{"compound": "LaIrZnGe2", "space_group": "I-4m2", "method": "r2SCAN", "ρλ along the worst axis [×10⁻¹⁶ Ω m²]": 22.2}
{"compound": "Y6In2N", "space_group": "Fm-3m, #225", "system": "(110) face, terminated by 2 Y, with Y2In2N beneath", "method": "r2SCAN", "work function φ [eV]": 3.2}
{"compound": "sodium hexafluoronickelate(III) (Na3NiF6)", "space_group": "P2_1/c, #14", "method": "r²SCAN+U", "NN Ni–F separation [Å]": 1.90, "NN Na–F separation [Å]": 2.21}
{"compound": "HfTiAu2", "space_group": "P4mm", "system": "at 7.5 GPa", "method": "r2SCAN", "density of states within about 0.2 eV of the Fermi energy [states/eV per atom]": 0.467, "mean magnitude of the group velocity on the Fermi surface [10⁵ m/s]": 4.736}
{"compound": "Sr2LaNbO6", "space_group": "P21/c", "system": "electrons", "method": "r²SCAN with spin–orbit coupling", "(PF/τ)_max (300 K, abs(S) ≥ 100 μV/K) [×10¹⁰ W/(m K² s)]": 17}
{"compound": "Hf3NbCN3", "space_group": "P3m1, #156", "method": "PET-OMat-S (machine-learned potential)", "lowest optical phonon frequency at Γ (imaginary shown as negative) [cm⁻¹]": 79.73}
{"compound": "YMgGe", "space_group": "Pnma, #62", "method": "r2SCAN", "yttrium 4d density of states at the Fermi energy per eV per yttrium atom": 0.97, "germanium 4s density of states at the Fermi energy per eV per germanium atom": 0.012, "germanium 4p density of states at the Fermi energy per eV per germanium atom": 0.12}
{"compound": "Mn6Ga5", "space_group": "C2/m", "method": "r2SCAN", "E_form [eV atom⁻¹]": -0.2}
{"compound": "wurtzite MgSe", "space_group": "P63mc", "method": "r²SCAN+rVV10", "effective hole mass parallel to the ab plane [m₀]": 2.6, "m*_h,∥c [m₀]": 0.66}
{"compound": "Mn4Fe7RhSi4", "space_group": "P-43m, #215", "method": "PBEsol", "E_form [eV atom⁻¹]": -0.4}
{"compound": "NaPm(SO4)2", "space_group": "P2_1/m, #11", "method": "r2SCAN", "remark": "4f levels left out", "computed band gap [eV]": 5.9}
{"compound": "MgIrAuZn", "space_group": "Pmmm", "method": "r2SCAN", "ρλ along the worst axis [×10⁻¹⁶ Ω m²]": 19.6}
{"compound": "BaCu3O4", "space_group": "Pm-3n", "method": "LDA", "density of states within about 0.4 eV of the Fermi energy [states/eV per atom]": 0.639}
{"compound": "RbSr2Cr2F11", "space_group": "I4/mmm", "method": "r²SCAN+U", "volume [Å³/atom]": 15}
{"compound": "AlGaTeSSe", "space_group": "Pc", "system": "+2.25% shear strain between [100] and [010]", "method": "GLLB-SC", "electron effective mass m* [m₀]": 1.03}
{"compound": "Cu2CdSiSe4", "space_group": "Pmn21", "method": "Boltzmann equation in r²SCAN+rVV10", "off-diagonal share of the lattice thermal conductivity at 300 K from r2SCAN Boltzmann transport [%]": 4.30, "lattice thermal conductivity anisotropy κ_max/κ_min at 300 K (dispersion-corrected r2SCAN)": 1.47, "κ_lat along the lowest-conductivity axis (T = 300 K, r2SCAN+rVV10) [W/m-K]": 2.16, "r2SCAN+vdW average phonon linewidth-to-frequency ratio at 300 K [%]": 3.2, "orientation-averaged phonon thermal conductivity at 300 K from r²SCAN Boltzmann transport calculations [W/m-K]": 2.78}